Ga₂BAsS₂ in P3m1, carriers: holes, per-atom: 0.1 by DFT-r2SCAN -> superconducting temperature with 0.1 holes per atom in r2SCAN 0.0 K, superconducting temperature by anisotropic theory with 0.1 holes per atom in r2SCAN 0.0 K, electron-phonon coupling λ with 0.1 holes per atom in r2SCAN 0.19, logarithmic mean energy of the phonons that couple with 0.1 holes per atom in r2SCAN 30.6 meV